DFT results

compound  symmetry  functional  m_e* [m_e]
Pa2O2Se2S  R-3m  r²SCAN+rVV10  1.10